Calculated properties

La2Cu3Zn5 (Ibam, #72) | r2SCAN | energy above the convex hull: 46 meV/atom | cohesion energy: 2.97 eV/atom | density of states at the Fermi level: 0.51 per eV per atom | bare Sommerfeld coefficient: 12.0 mJ/(mol K²) | volumetric mass density: 7.25 g cm⁻³
Zr2Nb2B3 (C2/m, #12) | PBEsol+DMFT | linear specific heat coefficient γ: 7.665 mJ/(mol K²)
Ti4CSb2 (I4/mmm, #139) | r2SCAN | energy above the convex hull: 54 meV/atom | cohesion energy: 5.16 eV/atom | density of states at the Fermi level: 0.77 per eV per atom | bare Sommerfeld coefficient: 12.67 mJ/(mol K²) | volumetric mass density: 6.03 g cm⁻³ | spin-orbit-corrected formation energy per atom: -0.664 eV/atom
Ca3Pd2As4 (C2/m, #12) | r2SCAN | energy above the convex hull: 32 meV/atom | cohesion energy: 3.88 eV/atom | density of states at the Fermi level: 0.37 per eV per atom | bare Sommerfeld coefficient: 7.74 mJ/(mol K²) | volumetric mass density: 5.40 g cm⁻³
Co2PdPtGe2 (P4mm, #99) | r2SCAN | energy above the convex hull: 115 meV/atom | cohesion energy: 4.70 eV/atom | density of states at the Fermi level: 0.27 per eV per atom | bare Sommerfeld coefficient: 3.78 mJ/(mol K²) | volumetric mass density: 11.39 g cm⁻³ | spin-orbit-corrected formation energy per atom: -0.185 eV/atom
K3PdH5 (P4/mbm, #127) | r2SCAN | heat capacity C_v at 50 K: 56.7 J/(mol K) | heat capacity C_v at 100 K: 90.9 J/(mol K) | heat capacity C_v at 200 K: 122.4 J/(mol K) | heat capacity C_v at 298 K: 144.9 J/(mol K) | heat capacity C_v at 600 K: 184.5 J/(mol K) | heat capacity C_v at 1000 K: 205.2 J/(mol K)
monoclinic double perovskite Lu2NiMnO6 | r2SCAN+U | heat capacity C_v at 50 K: 29 J/(mol K) | heat capacity C_v at 100 K: 74 J/(mol K) | heat capacity C_v at 200 K: 150 J/(mol K) | heat capacity C_v at 298 K: 192 J/(mol K) | heat capacity C_v at 600 K: 232 J/(mol K) | heat capacity C_v at 1000 K: 243 J/(mol K)
Na2PaTiS4 (P2/m, #10) | r2SCAN | energy above the convex hull: 46 meV/atom | cohesion energy: 4.81 eV/atom | density of states at the Fermi level: 0.04 per eV per atom | bare Sommerfeld coefficient: 0.80 mJ/(mol K²) | volumetric mass density: 4.49 g cm⁻³ | spin-orbit-corrected formation energy per atom: -1.687 eV/atom
NbFeAl (P-62m, #189) | r2SCAN | energy above the convex hull: 124 meV/atom | cohesion energy: 5.08 eV/atom | density of states at the Fermi level: 0.34 per eV per atom | bare Sommerfeld coefficient: 2.37 mJ/(mol K²) | volumetric mass density: 6.65 g cm⁻³
LaPdZn (P-62m, #189) | r2SCAN | energy above the convex hull: 12 meV/atom | cohesion energy: 3.88 eV/atom | density of states at the Fermi level: 0.67 per eV per atom | bare Sommerfeld coefficient: 4.71 mJ/(mol K²) | volumetric mass density: 7.89 g cm⁻³
Fe7Ga4Al20 (Pm-3, #200) | r2SCAN, harmonic, at constant volume | isochoric heat capacity at 298 K from r2SCAN harmonic lattice dynamics: 670 J/(mol K)
CaPdSn6 (Amm2, #38) | r2SCAN | energy above the convex hull: 149 meV/atom | cohesion energy: 3.41 eV/atom | density of states at the Fermi level: 0.42 per eV per atom | bare Sommerfeld coefficient: 7.84 mJ/(mol K²) | volumetric mass density: 6.91 g cm⁻³ | spin-orbit-corrected formation energy per atom: -0.191 eV/atom
Ba2IrPdIn4 (Amm2, #38) | r2SCAN | energy above the convex hull: 0.0 meV/atom | cohesion energy: 3.71 eV/atom | density of states at the Fermi level: 0.46 per eV per atom | bare Sommerfeld coefficient: 8.64 mJ/(mol K²) | volumetric mass density: 8.02 g cm⁻³ | spin-orbit-corrected formation energy per atom: -0.591 eV/atom
Cu2FeAlO4 (P-3m1, #164) | r2SCAN+U | heat capacity C_v at 50 K: 25.6 J/(mol K) | heat capacity C_v at 100 K: 59.2 J/(mol K) | heat capacity C_v at 200 K: 116.8 J/(mol K) | heat capacity C_v at 298 K: 149.6 J/(mol K) | heat capacity C_v at 600 K: 184.0 J/(mol K) | heat capacity C_v at 1000 K: 193.6 J/(mol K)
W2CrMn5B2 (P4/mbm) | r2SCAN | energy above the convex hull: 134 meV/atom | cohesion energy: 4.88 eV/atom | density of states at the Fermi level: 0.57 per eV per atom | bare Sommerfeld coefficient: 13.5 mJ/(mol K²) | volumetric mass density: 10.62 g cm⁻³ | spin-orbit-corrected formation energy per atom: -0.075 eV/atom
Co2NiAl (P4/mmm, #123) | PBEsol+DMFT | linear specific heat coefficient γ: 40.92 mJ/(mol K²)
Rh2VGe (I4/mmm) | r2SCAN | energy above the convex hull: 0.0 meV/atom | cohesion energy: 5.40 eV/atom | density of states at the Fermi level: 0.39 per eV per atom | bare Sommerfeld coefficient: 3.72 mJ/(mol K²) | volumetric mass density: 10.01 g cm⁻³
Pd2SbTe3 (P-3m1, #164) | r2SCAN | energy above the convex hull: 40 meV/atom | cohesion energy: 3.24 eV/atom | density of states at the Fermi level: 0.48 per eV per atom | bare Sommerfeld coefficient: 6.78 mJ/(mol K²) | volumetric mass density: 8.05 g cm⁻³ | spin-orbit-corrected formation energy per atom: -0.306 eV/atom
TiNbSn4 (I4/mcm, #140) | r2SCAN | energy above the convex hull: 48 meV/atom | cohesion energy: 4.16 eV/atom | density of states at the Fermi level: 0.65 per eV per atom | bare Sommerfeld coefficient: 9.12 mJ/(mol K²) | volumetric mass density: 7.53 g cm⁻³ | spin-orbit-corrected formation energy per atom: -0.134 eV/atom
cubic CsCdCl3 (Pm-3m) | PBEsol | wavenumber of the lowest-lying optical phonon at the Brillouin zone centre (negative if imaginary): 47.70 cm^-1 | average linear thermal expansion coefficient at 300 K: 22.01 10⁻⁶/K | mean Gruneisen parameter ⟨γ⟩ (300 K): 1.650 | heat capacity at 300 K under constant pressure: 125.15 J/(mol K) | S at 298.15 K: 236.95 J/(mol K)
CrW5B8 (C2, #5) | PBEsol+DMFT | linear specific heat coefficient γ: 18.68 mJ/(mol K²)
SnVMoS6 (P3m1) | PBEsol+DMFT | linear specific heat coefficient γ: 26.451 mJ/(mol K²)
BiRhS (P2_13, #198) | r2SCAN | heat capacity C_v at 50 K: 18.9 J/(mol K) | heat capacity C_v at 100 K: 43.2 J/(mol K) | heat capacity C_v at 200 K: 63.3 J/(mol K) | heat capacity C_v at 298 K: 69.3 J/(mol K) | heat capacity C_v at 600 K: 73.5 J/(mol K) | heat capacity C_v at 1000 K: 74.4 J/(mol K)
Mg2SnF6 (P-31m, #162) | r2SCAN | S_vib(50 K): 21.6 J/(mol K) | S_vib(100 K): 67.5 J/(mol K) | S_vib(200 K): 157.5 J/(mol K) | S_vib(298 K): 228.6 J/(mol K) | S_vib(600 K): 372.6 J/(mol K) | S_vib(1000 K): 484.2 J/(mol K)
Sr2Zr2Sb2OF2 (I4/mmm, #139) | r2SCAN | energy above the convex hull: 6 meV/atom | cohesion energy: 5.27 eV/atom | density of states at the Fermi level: 0.11 per eV per atom | bare Sommerfeld coefficient: 2.43 mJ/(mol K²) | volumetric mass density: 5.61 g cm⁻³ | spin-orbit-corrected formation energy per atom: -2.529 eV/atom
low cristobalite (SiO2) | PBEsol | average linear thermal expansion coefficient at 300 K: 29.50 10⁻⁶/K | basal-plane linear expansion coefficient α_⊥ at 300 K: 21.40 10⁻⁶/K | α_c at 300 K: 45.70 10⁻⁶/K | mean Gruneisen parameter ⟨γ⟩ (300 K): 0.655 | heat capacity at 300 K under constant pressure: 46.17 J/(mol K) | S at 298.15 K: 47.61 J/(mol K); vs expt.: linear thermal expansion coefficient = 12.5 10⁻⁶/K (α-cristobalite, 293 to 373 K), linear thermal expansion coefficient = 52.7 10⁻⁶/K (low cristobalite, along c, 301 to 491 K), heat capacity = 44.2 J/(mol K) (α-cristobalite), standard entropy = 42.7 J/(mol K) (α-cristobalite, 298 K); SiO2 (quartz, P3121): Grüneisen parameter = 0.675 (298 K)
Ag6SiO4(SO4) (I41/amd) | r2SCAN | S_vib(50 K): 64 J/(mol K) | S_vib(100 K): 166 J/(mol K) | S_vib(200 K): 322 J/(mol K) | S_vib(298 K): 435 J/(mol K) | S_vib(600 K): 670 J/(mol K) | S_vib(1000 K): 862 J/(mol K)
ZrTiTa2Co2 (Cmmm, #65), 1 + 1 superlattice | PBEsol+DMFT (remark: doubtful: the k-mesh, or the interpolation on it, may be too coarse) | linear specific heat coefficient γ: 14.118 mJ/(mol K²)
V5MoFe2 (I4/mmm, #139) | r2SCAN | energy above the convex hull: 24 meV/atom | cohesion energy: 4.87 eV/atom | density of states at the Fermi level: 0.56 per eV per atom | bare Sommerfeld coefficient: 10.64 mJ/(mol K²) | volumetric mass density: 7.31 g cm⁻³
Zr2TiVS8 (P-3m1, #164), at 2 GPa | PBEsol+DMFT | linear specific heat coefficient γ: 37.80 mJ/(mol K²)
La2FeNiGe4 (Amm2) | r2SCAN | energy above the convex hull: 34 meV/atom | cohesion energy: 4.76 eV/atom | density of states at the Fermi level: 0.39 per eV per atom | bare Sommerfeld coefficient: 7.28 mJ/(mol K²) | volumetric mass density: 7.15 g cm⁻³
Sr3Zn4In2 (C2/m, #12) | r2SCAN | energy above the convex hull: 28 meV/atom | cohesion energy: 2.15 eV/atom | density of states at the Fermi level: 0.52 per eV per atom | bare Sommerfeld coefficient: 10.98 mJ/(mol K²) | volumetric mass density: 5.29 g cm⁻³